{"formula": "As3PTe6", "sg": "Pm, monoclinic", "xc": "r²SCAN+D3(BJ)", "cell volume [Å³]": 280.6, "number of formula units Z": 1, "volume per atom [Å³]": 28.06}
{"formula": "CsHg2F7", "sg": "Cmmm, orthorhombic", "xc": "r²SCAN+rVV10", "unit cell volume (Z = 2) [Å³]": 357.2}
{"formula": "InGa5As6", "sg": "R3, rhombohedral", "xc": "PBEsol", "unit-cell volume (hexagonal axes) [Å³]": 847.4, "number of formula units Z": 3}
{"formula": "GaAl3", "sg": "Cmmm", "xc": "PBEsol+D3(BJ)", "conventional cell volume [Å³]": 125.5, "number of formula units Z": 2}